Calculated properties

## YScAg₆ (C2/m)
r2SCAN results
reflectance (450 nm): 42 %
reflectance (550 nm): 50 %
reflectance (633 nm): 56 %
reflectance (650 nm): 57 %

## LaRh₆Ge₄ (P-6m2)
r2SCAN results
reflectance (450 nm): 52 %
reflectance (550 nm): 51 %
reflectance (633 nm): 55 %
reflectance (650 nm): 56 %

## Ba3Zn2Si2 (C2/m)
r2SCAN results
reflectance (450 nm): 39 %
reflectance (550 nm): 44 %
reflectance (633 nm): 43 %
reflectance (650 nm): 43 %

## HfZrInC (R3m)
r2SCAN results
reflectance (450 nm): 43 %
reflectance (550 nm): 44 %
reflectance (633 nm): 46 %
reflectance (650 nm): 47 %

## RuPt (Pmmn)
r2SCAN results
reflectance (450 nm): 77 %
reflectance (550 nm): 78 %
reflectance (633 nm): 80 %
reflectance (650 nm): 80 %

## Ti₄Ir₅Ga (P4/mmm)
r2SCAN results
reflectance (450 nm): 54 %
reflectance (550 nm): 56 %
reflectance (633 nm): 53 %
reflectance (650 nm): 52 %

## Sc2CoRh (P4/mmm)
r2SCAN results
reflectance (450 nm): 44 %
reflectance (550 nm): 41 %
reflectance (633 nm): 42 %
reflectance (650 nm): 43 %

## PaPt₃ (P6₃/mmc)
r2SCAN results
reflectance (450 nm): 49 %
reflectance (550 nm): 45 %
reflectance (633 nm): 51 %
reflectance (650 nm): 52 %

## Mg₃Pt₃In₂ (P6₃/mcm)
r2SCAN results
reflectance (450 nm): 60 %
reflectance (550 nm): 70 %
reflectance (633 nm): 77 %
reflectance (650 nm): 77 %

## Ni₂PdAl₃ (P4/mmm)
r2SCAN results
reflectance (450 nm): 41 %
reflectance (550 nm): 30 %
reflectance (633 nm): 38 %
reflectance (650 nm): 45 %

## Y₂Rh₃PtSi₄ (P-4m2)
r2SCAN results
reflectance (450 nm): 42 %
reflectance (550 nm): 48 %
reflectance (633 nm): 53 %
reflectance (650 nm): 54 %

## SrNi₄Ge₆ (I-42m)
r2SCAN results
reflectance (450 nm): 57 %
reflectance (550 nm): 56 %
reflectance (633 nm): 55 %
reflectance (650 nm): 55 %